Compound; Space group; Method; Remark; Result
BaLaFeHfO6; I-4; vdW-DF2; not the ground state; total spin moment per formula unit 4.99 μB
NaIO3; R3m; r2SCAN+rVV10; -; net moment 0.00 μB/formula unit
intermetallic BaCoIrCu; Cm; GGA-PBEsol; another spin order may be lower; total magnetization per formula unit 1.28 μB
GaAsTe2; R-3m; r2SCAN+rVV10; -; total magnetic moment per formula unit 0.00 μB